Compound  Space group  Method  Result
Sn4Zr3Er2  P6_3/mcm, No. 193  r²SCAN  unit-cell volume (18 atoms) 428.8 Å³
L12 Pt3Cr  -  MACE-MPA-0 (machine-learned potential)  unit-cell volume 60.33 Å³; number of formula units Z 1